Simulation summary

Q: What does r2SCAN+U give for a substitutionally disordered alloy of Ti0.5Fe1.5O3 (space group R-3c)?
A: The energy of mixing is -57.8 meV per atom, the interaction parameter of mixing Ω_mix is -0.771 eV per shared site, the crystal density is 4.99 g cm⁻³ and the (V − V_Vegard)/V_Vegard is 0.5 %.

Q: What does DFT-r2SCAN give for Fe3Si4 (space group C2/m)?
A: The net spin moment is 0.00 μ_B/atom.

Task: estimate the PET-MAD-S 1.6 (machine-learned potential) result for Al4InNPAs3 (space group Cm).
Answer: θD^el 411.9 K

Task: estimate the DFT-PBEsol result for a neutral Zn-site vacancy (site 2 of 2) in MnZn2O3 (space group Cc) (36-atom cell) (remark: doubtful: it relaxed to a cell whose proportions differ from the given one's by over 8%).
Answer: total magnetic moment per cell 2 μB and largest atomic spin magnetic moment 3.941 μB

Task: estimate the DFT (LDA) result for In3PtAu2 (space group P4/mmm) (remark: doubtful: it includes the strain energy of another functional's geometry).
Answer: heat of formation -0.21 eV per atom

Q: What does DFT-r2SCAN give for Sc11Co4Al9 (space group Cmmm)?
A: The largest spin magnetic moment in an atom-centered sphere is 0.86 μB and the relative energy of the lowest-lying non-altermagnetic spin structure (lowest altermagnet taken as zero) is -6.6 meV per magnetic atom.

Task: estimate the DD-r2SCANH with spin-orbit coupling result for BaC2 (space group I-4m2).
Answer: theoretical energy gap 5.13 eV

Q: What does DFT-r2SCAN give for FeCoIrGa (space group F-43m)?
A: The density of states at the Fermi level is 0.17 per eV per atom.

Task: estimate the r2SCAN, for the best-conducting or the mean polarisation result for Y2CoAl8 (space group P4/mmm) (wavelength: 633, thickness: 10) (remark: above a zero of ε1 at 1.05 eV that is too damped to count).
Answer: lowest plasmon energy ħω_p (highest-conductivity or averaged polarization) 15.51 eV

Q: What does r2SCAN with spin–orbit coupling give for CuGa3P2Se2 (space group P-4m2) (remark: The undoped crystal's own electrons and holes change the coefficient by 10 μV/K or more up to 10¹⁹ per cm³ at 900 K, and the second set's often at heavier doping and lower temperature too. Those values hang on the gap, and on giving electrons and holes the same relaxation time. r2SCAN usually makes a gap too narrow. HSE06 gives these bands a gap of 1.53 eV)?
A: The intrinsic electrical conductivity divided by the relaxation time at 600 K is 0.0020 ×10¹⁸ per Ω m s and the intrinsic electrical conductivity divided by the relaxation time at 900 K is 0.062 ×10¹⁸ per Ω m s.

Q: What does DFT-r2SCAN give for SrCaYBiO6 (space group P222)?
A: The electric field gradient Vzz at Y is 1.16 ×10²¹ V/m², the ηQ(Y) is 0.58, the electric field gradient Vzz at Bi is 2.59 ×10²¹ V/m², the ηQ(Bi) is 0.39, the absolute value of eQV_zz/h at the bismuth nucleus is 26.4 MHz and the frequency of the uppermost Bi NQR line is 4.35 MHz.

Task: estimate the DFT-PBEsol result for Na5HF4 (space group C2/m) (+0.5% biaxial strain in the (010) plane).
Answer: atomic volume 12.7 Å^3/atom

Q: What does PET-MAD-S 1.6 (machine-learned potential) give for MgCdTe2 (space group P-4m2) (at 0.5 GPa)?
A: The average κL at 300 K is 6.005 W/mK, the κL perpendicular to c at 300 K is 6.138 W/mK, the c-axis lattice thermal conductivity at 300 K is 5.740 W/mK and the average lattice thermal conductivity of the isotopically pure crystal at 300 K is 6.144 W/mK.

Q: What does DFT-r2SCAN give for MnCo3 (space group P-6m2)?
A: The unscreened free-carrier plasma energy ħω_p is 5.81 eV, the lowest unscreened intraband plasma energy over electric-field directions is 5.41 eV, the energy of the lowest plasmon mode is 9.87 eV, the localized surface plasmon resonance quality factor −ε1/ε2 at 633 nm is 0.30, the αs (opaque sample) is 34 % and the visible light transmittance of a 10 nm film is 18 %.

Q: What does DFT-r2SCAN give for ilmenite NaSbO3?
A: The largest ωLO among the polar modes is 693 cm^-1.

Q: What does DFT-HSE06 give for CrTi4S8 (space group R-3m)?
A: The theoretical energy gap is 0.00 eV.

Q: What does DFT-r2SCAN give for Na2Tl3PuO6 (space group C2/m)?
A: The electron effective mass me* along the b direction is 1.9 m_0, the effective electron mass at 7° to the a direction is 3.6 m_0 and the electron m* at 7° relative to the a–b plane normal is 6.0 m_0.

Q: What does DFT-HSE06 give for a neutral Ba-site vacancy (11-fold site) in Ba8IrO2 (space group P-1) (33-atom cell, from the pure elements) (remark: doubtful: it includes the strain energy of another functional's geometry)?
A: The formation enthalpy is 1.53 eV.

Task: estimate the r2SCANh result for LaAsS3 (space group Pna2_1).
Answer: net spin moment 0.00 μ_B/atom

Q: What does r2SCAN+U give for GeV2O4 (space group Fd-3m)?
A: The heat of formation is -2.13 eV per atom.

Task: estimate the PBEsol+SOC result for Pd2Co3In3 (space group P-62m).
Answer: net spin moment 0.52 μ_B/atom

Task: estimate the Boltzmann equation in r2SCAN result for ScO2 (space group C2/m).
Answer: Wigner coherence term as a fraction of the total lattice thermal conductivity at 300 K (r2SCAN, Boltzmann transport) 1.03 %, lattice thermal conductivity anisotropy ratio κ_max/κ_min at 300 K (BTE, r2SCAN) 1.18, lattice thermal conductivity along the least conductive direction at 300 K (BTE, r2SCAN) 22.35 W/mK, mean relative phonon linewidth at 300 K (BTE, r2SCAN) 0.84 % and orientationally averaged κ_lat at 300 K from r2SCAN 24.4 W/mK

Q: What does DFT-r2SCAN give for KHS (space group P2_1/m)?
A: The lowest ω_opt(Γ) (< 0 if imaginary) is 55.63 cm^-1, the direction-averaged optical dielectric constant is 2.708 and the isotropically averaged refractive index n(λ → ∞) is 1.646.

Task: estimate the r2SCAN+U result for BaCoP2O7 (space group P-1) (at 300 K).
Answer: κL along a in a single 100 nm grain 2.2 W/mK, intragrain lattice thermal conductivity along b for a grain size of 100 nm 0.97 W/mK and lattice thermal conductivity along the c axis within a single 100 nm grain 1.4 W/mK

Task: estimate the DFT-r2SCAN result for HoIn3 (space group Pm-3m).
Answer: pressure dependence ∂νi/∂P of the highest-frequency vibration 4.4 cm-1/GPa, Grüneisen parameter γi of the highest-wavenumber mode 1.90, minimum mode Grüneisen parameter for frequencies at or above 50 cm-1 1.9 and modulus of volume elasticity 62 GPa

Task: estimate the DFT-r2SCAN result for Sc3NiPt2In3 (space group P-62m).
Answer: Ni–In nearest-neighbor distance 2.59 Å, Pt–In nearest-neighbor distance 2.84 Å and Sc–Pt nearest-neighbor distance 2.86 Å

Task: estimate the DFT-r2SCAN result for Ag4Au5Al (space group P4/mmm).
Answer: unscreened free-carrier plasma energy ħω_p 7.32 eV, lowest unscreened intraband plasma energy over electric-field directions 6.81 eV, localized surface plasmon resonance quality factor −ε1/ε2 at 633 nm 2.1, αs (opaque sample) 18 %, visible light transmittance of a 10 nm film 39 % and width of the photon-energy range with hyperbolic dispersion 0.00 eV

Task: estimate the DFT-r2SCAN result for BaAuZn (space group P-6m2).
Answer: N(EF) with SOC 0.62 per eV per atom

Q: What does HSE06 with spin–orbit coupling give for the Ge/Ga0.875Al0.125As heterojunction on Ge(110) (remark: this method failed a lab check: barrier for electrons)?
A: The conduction band step from Ge to Ga0.875Al0.125As is 0.0510 eV.

Task: estimate the DFT-HSE06 result for YZnAsO (space group P4/nmm).
Answer: κL along a at 300 K (HSE06, BTE) 6.53 W/mK, lattice thermal conductivity along the b axis at 300 K from the Boltzmann transport equation with HSE06 6.53 W/mK, lattice part of the thermal conductivity parallel to c at 300 K (Boltzmann transport theory, HSE06 hybrid DFT) 2.89 W/mK, Λ50 at 300 K (phonon BTE, HSE06) 15.7 nm, orientation-averaged phonon thermal conductivity at 300 K excluding phonon-isotope scattering (BTE with the HSE06 hybrid functional) 5.34 W/mK and HSE06-BTE ratio of four-phonon to total scattering for heat-conducting modes at T = 300 K 8.2 %

Task: estimate the DFT-r2SCAN result for Sc3CoSb2 (space group Pnma).
Answer: atomic volume 21.3 Å^3/atom

Q: What does r2SCAN and r2SCAN+rVV10 give for Rb2Ga2P2S9 (space group Pmn21)?
A: The max. EO coefficient rij is 2.23 pm/V, the max. electro-optic FOM (n³r) is 17.5 pm/V and the maximum electro-optic figure of merit n³r/ε (ε along the field) is 2.81 pm/V.